Bi3SbSe3 (No. 11)
functional: r²SCAN
CBM effective mass: 0.13 m_e